{"formula": "calcium metagermanate", "sg": "P-1", "xc": "Slack's formula on r2SCAN's elastic constants", "lattice thermal conductivity at 300 K from the Slack model [W/m-K]": 2.0}
{"formula": "HfNiSi", "sg": "Pnma", "case": "(101) surface plane", "xc": "the study of adsorption in HSE06+D4 (starting from r2SCAN's structures)", "H* adsorption energy ΔE_ads (hybrid DFT, HSE06+D4) [eV]": -1.14, "S* adsorption energy ΔE_ads (hybrid DFT, HSE06+D4) [eV]": -3.57, "difference in adsorption energies ΔE_ads(H) − ΔE_ads(S) from D4-corrected HSE06 [eV]": 2.43}